DFT results

According to r²SCAN, AgInP2Se6 in P-31c has a volume of the conventional unit cell of 516.6 Å³ and a number of formula units Z of 2.
At the GGA-PBEsol level, Zr4RuRh in P4/mmm shows a volume of the unit cell (Z = 1) of 111.3 Å³ and a volume per atom of 18.55 Å³.
According to GGA-PBEsol, Au3In2 in P-3m1 has a volume of the conventional unit cell (Z = 1) of 103.4 Å³ and a volume per atom of 20.69 Å³.
According to GGA-PBE, Ta2Se8I in I422 has a unit cell volume of 1238 Å³ and a number of atoms in the cell of 44.
At the GGA-PBEsol level, In3AlN4 in R3m shows a cell volume V (hexagonal axes) of 341.0 Å³ and a number of formula units Z of 3.
At the PET-MAD-S 1.6+D3(BJ) (machine-learned potential) level, In3GaP2Sb2 in Cm shows a cell volume of 449.1 Å³ and a number of formula units Z of 2.
According to r2SCAN+SOC, Pt2Mg3 in P-3m1 has a unit-cell volume of 91.45 Å³ and a number of atoms in the cell of 5.
At the r2SCAN+D3(BJ) level, wurtzite indium arsenide shows a cell volume of 112.4 Å³, a number of atoms in the cell of 4 and a volume per atom of 28.09 Å³.
According to r2SCAN+rVV10, ordered Sr0.5Ca0.5Br2 in P2/m has a unit cell volume of 206.2 Å³ and a number of atoms in the cell of 6.
According to GGA-PBEsol, Fe2GaSb in Pmn21 has a unit cell volume of 117.6 Å³, a number of formula units Z of 2 and a volume per atom of 14.70 Å³.
According to r²SCAN, In2TeO6 in P321 has a unit-cell volume (Z = 3) of 334.0 Å³.
According to GGA-PBEsol, Zn3Sb2O6 in P21/c has a cell volume (Z = 4) of 690.8 Å³.
At the MACE-MPA-0 (machine-learned potential) level, Pb2MgMoO6 in I4/m shows a unit cell volume of 261.5 Å³ and a number of formula units Z of 2.
According to MACE-MPA-0 (machine-learned potential), fluorite-type tin dioxide has a cell volume of 132.4 Å³ and a number of formula units Z of 4.
At the SCAN level, Ta3WMo2 in P4/mmm shows a volume of the unit cell of 98.24 Å³ and a number of atoms in the cell of 6.
According to GGA-PBE, KNaPt4Se3S3 in Cm has a conventional cell volume of 580.8 Å³ and a number of formula units Z of 2.
According to GGA-PBEsol, VMo2AlC2 in P63/mmc has a volume of the unit cell (12 atoms) of 138.9 Å³.
According to r²SCAN, LaNi2In5 in Immm has a cell volume V of 343.7 Å³, a number of atoms in the cell of 16 and a volume per atom of 21.48 Å³.
At the r²SCAN level, Cs2Rb2Mg3CdP4 in Fmm2 shows a volume of the conventional unit cell of 1358 Å³ and a number of formula units Z of 4.
At the r2SCAN+U level, MnScTiO5 in P-1 shows a unit cell volume (16 atoms) of 179.4 Å³ and a volume per atom of 11.21 Å³.
According to vdW-DF-C09, Ti3Zn in Pm-3n has a unit-cell volume of 123.9 Å³, a number of atoms in the cell of 8 and a volume per atom of 15.48 Å³.
At the RPBE level, CdHgO2 in P3m1 shows a volume of the unit cell of 74.32 Å³ and a number of atoms in the cell of 4.
According to PET-OMat-S+D3(BJ) (machine-learned potential), BiSBr (bismuth sulfobromide) in P3m1 has a conventional cell volume of 88.88 Å³ and a number of formula units Z of 1.
At the r2SCAN+rVV10 level, Lu7Ru2Te2 in Imm2 shows a unit-cell volume (Z = 2) of 537.0 Å³.
According to r2SCAN+rVV10, PrH2I in R-3m has a unit-cell volume (hexagonal axes, Z = 6) of 478.1 Å³.
At the Stillinger-Weber (force field) level, ordered Hg0.25Zn0.75Se0.25Te0.75 in Pmm2 shows a unit cell volume (8 atoms) of 224.7 Å³.
According to r²SCAN, KYbMo2O8 in Pbcn has a volume of the unit cell (Z = 4) of 729.6 Å³.
At the HSE12s level, NbZrCGe in P-6m2 shows a volume of the conventional unit cell of 120.8 Å³ and a number of atoms in the cell of 8.
According to HSEsol, NaTm2AgTe4 in C2/m has a cell volume of 457.9 Å³ and a number of atoms in the cell of 16.
At the vdW-DF3-opt1 level, TiAuAl2 in P4/mmm shows a unit cell volume of 62.57 Å³ and a number of atoms in the cell of 4.
At the r2SCAN+rVV10 level, ordered Ba0.5Sr0.5F2 in P4mm shows a volume of the conventional unit cell (6 atoms) of 97.56 Å³ and a volume per atom of 16.26 Å³.
At the LDA level, Mg2Cd4Se3Te3 in P3m1 shows a cell volume (Z = 1) of 353.3 Å³ and a volume per atom of 29.44 Å³.